First-principles data

According to r2SCAN meta-GGA, Li2Mg2PdCuSn2 [P-4m2] has a total DOS at the Fermi energy calculated with SOC of 0.19 per eV per atom.

At the r2SCAN meta-GGA level, FeNi2Au [Pmmm] shows an average interband ε₂ between 800 and 2500 nm of 35.

According to r2SCAN+D3(BJ), Rb2Pd3Se4 [Fmmm] (remark: without LO-TO splitting) has a maximum zone-center phonon frequency (no LO-TO splitting) of 253 1/cm.

At the r2SCAN meta-GGA level, Zr0.78Ni0.22 metallic glass (remark: a learned potential made the glass; not converged) shows a Seebeck coefficient (300 K) of 0.0 μV K⁻¹.